Calculated properties

cinnabar mercuric telluride (space group P3_121) was studied in PET-MAD-S 1.6 (machine-learned potential), where its unit-cell volume equals 199.8 Å³ and its number of formula units Z equals 3.
Fe3Mo (space group I4/mmm) was studied in EAM (force field) (remark: doubtful: it relaxed to a cell whose proportions differ from the given one's by over 8%), where its unit-cell volume equals 100.1 Å³, its number of atoms in the cell equals 8 and its volume per atom equals 12.51 Å³.
AlCaCoSi2 (space group I-4m2) was studied in HSE06 hybrid DFT, where its unit-cell volume equals 160.6 Å³, its number of formula units Z equals 2 and its volume per atom equals 16.06 Å³.
MnP-type NiSi (space group Pnma) was studied in OFR2, where its cell volume V (8 atoms) equals 94.94 Å³.
Au7Al3 (space group P63mc) was studied in r2SCAN meta-GGA, where its conventional cell volume (Z = 2) equals 353.2 Å³.
Ca2Hf3O12Zr2 (space group P-1) was studied in DFT (PBE), where its cell volume equals 243.8 Å³, its number of atoms in the cell equals 19 and its volume per atom equals 12.83 Å³.
Within r2SCAN+U+rVV10, FeLaO4Sr (space group I4mm) is found to have a cell volume (14 atoms) of 188.6 Å³ and a volume per atom of 13.47 Å³.
Fe4Mn5NiPd2Pt4 (space group P2/m) was studied in r2SCAN meta-GGA (remark: not the ground state; doubtful: it relaxed to a cell whose proportions differ from the given one's by over 8%), where its unit cell volume (16 atoms) equals 227.2 Å³.
C14 Be2W (space group P6_3/mmc) was studied in DFT (PBE), where its unit cell volume (12 atoms) equals 125.9 Å³ and its volume per atom equals 10.49 Å³.
Within MACE-MPA-0 (machine-learned potential), IrB4 (space group R-3m) (remark: doubtful: it relaxed to a cell whose proportions differ from the given one's by over 8%) is found to have a unit cell volume (hexagonal axes, 15 atoms) of 124.2 Å³.
Within optB88-vdW, SSe2Te2Zn5 (space group R3m) is found to have a volume of the unit cell (hexagonal axes, 30 atoms) of 774.3 Å³.
Ag2AsCuSe4 (space group C2) was studied in PET-OMat-S+D3(BJ) (machine-learned potential), where its volume of the conventional unit cell (Z = 2) equals 382.1 Å³.
ScIrRh2 (space group P4/mmm) was studied in DFT-LDA, where its unit cell volume (Z = 1) equals 57.10 Å³.
Ge2SeSn2Te3 (space group Cm) was studied in r2SCAN meta-GGA, where its cell volume (16 atoms) equals 473.5 Å³.
Al2PSb (space group R3m) was studied in SevenNet-l3i5+D3(BJ) (machine-learned potential), where its conventional cell volume (hexagonal axes) equals 291.9 Å³ and its number of atoms in the cell equals 12.
SnGe2SeTe2 (space group P3m1) was studied in DFT (PBE), where its unit cell volume equals 170.2 Å³, its number of formula units Z equals 1 and its volume per atom equals 28.36 Å³.